First-principles data

| formula | space group | functional | result |
|---|---|---|---|
| Ga3Al2P4N | R3m | r2SCAN+rVV10 | cell volume (hexagonal axes) 553.4 Å³; number of formula units Z 3 |
| RhAuF$_{6}$ | R$\bar{3}$, No. 148 | r²SCAN | cell volume (hexagonal axes) 312.0 Å³; number of atoms in the cell 24 |